According to r2SCAN+rVV10, C₁₇H₁₆N₄O₂ (P-1) has an avg. Bader charge (C) of 0.34 e, an avg. Bader charge (H) of 0.11 e, an avg. Bader charge (O) of -1.16 e and an avg. Bader charge (N) of -1.30 e.
According to DFT-r2SCAN, KCd₄P₃ (R-3m) has a Fröhlich polaron constant α of conduction electrons of 0.446, an electron polaron binding energy of 10 meV, a conduction-band polaron mass of 0.083 m_e, a dimensionless Fröhlich hole–phonon coupling constant of 0.947, a binding energy E_pol of a hole polaron of 22 meV and a polaron effective mass m_p* (holes) of 0.52 m_e.
According to DFT-r2SCAN, a (110)-oriented Ir₂Si surface (Fm-3m) (d_slab = 11.9 Å) has a work function Φ of 5.09 eV.
According to DFT-PBEsol, ScGaN2 (Pmc21) has a calculated energy gap of 2.46 eV.